Simulation summary

| Crystal | Symmetry | Theory | Remark | Result |
|---|---|---|---|---|
| LiCaN₂ | P6₃/mmc, hexagonal | PBE | - | unit cell volume (Z = 2) 92.72 Å³; volume per atom 11.59 Å³ |
| CdMg₃STe₃ | R3m, rhombohedral | HSE06 | - | volume of the unit cell (hexagonal axes) 746.2 Å³; number of formula units Z 3; volume per atom 31.09 Å³ |
| HfSi₂Ge₃ | Cm, monoclinic | PET-OMAD-S (machine-learned potential) | - | unit-cell volume (24 atoms) 477.3 Å³; volume per atom 19.89 Å³ |
| ZnSnSeTe | Amm2, orthorhombic | r2SCAN+rVV10 | - | volume of the conventional unit cell (8 atoms) 214.0 Å³ |
| SnGeSeS₃ | P1, triclinic | PBEsol | - | cell volume 157.6 Å³; number of formula units Z 1 |
| Sm₆IrO₁₂ | R-3, rhombohedral | PBEsol | doubtful | conventional cell volume (hexagonal axes) 785.1 Å³; number of formula units Z 3 |
| K₂O₆BrCl | R3m, rhombohedral | PBEsol | - | conventional cell volume (hexagonal axes) 496.5 Å³; number of formula units Z 3 |
| BeMn₂O₃ | Imm2, orthorhombic | r2SCAN+rVV10 | not the ground state | unit cell volume (Z = 2) 129.4 Å³ |
| Ti4TaN5 | P63/mmc | r²SCAN | - | volume of the conventional unit cell 194.0 Å³; number of formula units Z 2; volume per atom 9.700 Å³ |
| CePd₂Ga₂ | P4/nmm, tetragonal | r²SCAN | - | conventional cell volume 189.2 Å³; number of formula units Z 2 |
| GaB₄As₃PSb | P1, triclinic | SevenNet-l3i5+D3(BJ) (machine-learned potential) | - | unit-cell volume 151.2 Å³; number of atoms in the cell 10; volume per atom 15.12 Å³ |
| Rb₂PtGe₂ | P-3m1, trigonal | LAK | - | volume of the unit cell 217.8 Å³; number of formula units Z 1; volume per atom 43.56 Å³ |